| Crystal | Space group | System | Theory | Remark | Result |
|---|---|---|---|---|---|
| ordered InSe0.5S0.5 | R3m, no. 160 | electron transport | HSE06 + SOC | - | thermoelectric power (TEP) at 600 K with doping of 1e+18 per cubic centimetre -393 μV/K; thermoelectric power (TEP) at 600 K with doping of 1e+19 per cubic centimetre -368 μV/K; thermoelectric power (TEP) at 600 K with doping of 1e+20 per cubic centimetre -202 μV/K; thermoelectric power (TEP) at 600 K with doping of 1e+21 per cubic centimetre -90 μV/K |
| YSiBO5 | P31 | at 600 K | r2SCAN meta-GGA | - | median phonon MFP for thermal transport 5.5 nm; median group velocity of heat-carrying phonons 3.6 km s⁻¹; median τph (heat carriers) 1.7 ps |
| NaSn2MoF8 | P-1, no. 2 | - | r²SCAN+U | - | calculated minimum direct band gap 3.35 eV; calculated band-gap energy (incl. SOC) 3.34 eV |
| In7Bi3 | Cmmm | - | r²SCAN+rVV10 | - | calculated VBM–CBM gap 0.00 eV |
| CaYZn2Al2 | P-3m1, no. 164 | - | r2SCAN meta-GGA | - | formation enthalpy -0.42 eV/atom |
| Sb4SiTe7 | P-3m1, no. 164 | electron transport | r²SCAN + SOC | The undoped crystal's own electrons and holes change the coefficient by 10 μV/K or more up to 10¹⁹ per cm³ at 300 K, up to 10¹⁹ at 600 K and up to 10²⁰ at 900 K, and the second set's often at heavier doping and lower temperature too. Those values, of which some even have their sign reversed, hang on the gap, and on giving electrons and holes the same relaxation time. r2SCAN usually makes a gap too narrow. HSE06 gives these bands a gap of 0.08 eV | thermoelectric power (TEP) at 600 K with doping of 1e+21 per cubic centimetre -79 μV/K |
| cubic BaF2(110) on orthorhombic MgTe2O5(110), coincidence cell 2 | - | - | r²SCAN+rVV10 | - | interface separation energy 0.689 J/m2; minimum interfacial distance 1.91 Å; interfacial dipole -1.60 eV |
| TlPO4 | Cmcm | - | r²SCAN+rVV10 | - | calculated density 6.44 g/cm^3; formation energy with respect to competing phases -34 meV/atom; cohesive energy 4.69 eV/atom |
| BaSr5Zr6(BO3)12 | C2, no. 5 | - | DD-r²SCANH with spin-orbit coupling | - | calculated VBM–CBM gap 8.31 eV |
| Hf2Zr2Ti3 | C2/m, no. 12 | - | r2SCAN meta-GGA | - | L* 81; CIELAB red-green coordinate a* 2; b* value 1; C* 2 |
| Ca2Au6Sn3 | P-62m, no. 189 | - | r2SCAN meta-GGA | - | L* 83; CIELAB red-green coordinate a* -6; b* value 12; C* 13 |
| L12 NbRu3 | - | - | DFT-LDA | - | density of states within about 0.2 eV of the Fermi energy 1.046 states/eV per atom; mean magnitude of the group velocity on the Fermi surface 5.082 10⁵ m/s |